Calculated properties

At the vdW-DF2 level, L12-ordered Fe₃Pt shows a spin moment of Fe of 2.78 μB and a spin moment of Pt of 0.41 μB. In experiments on it, the ordered moment is 2.7 μB (ordered fcc, for Fe) and the ordered moment is 0.5 μB (Cu3Au type, for Pt, 4.2 K, atomically ordered).

According to rVV10, marcasite FeTe₂ has a spin moment of Fe of 0.00 μB.

At the r2SCAN+rVV10 level, cubic Fe₃O₄ shows a spin moment of Fe of 3.61 μB. Measurements on Fe3O4 (Fd-3m) find an ordered moment of 3.82 μB (single crystal, for Fe, 298 K, A (tetrahedral) site, 1.2% Ti, room temperature uncertain).

According to RPBE, Ca3Fe2Si3O12 (space group Ia-3d) has a spin moment of Fe of 3.88 μB.

At the r2SCAN+D4 level, Fe2BP3O12 (space group P63/m) shows a spin moment of Fe of 3.92 μB.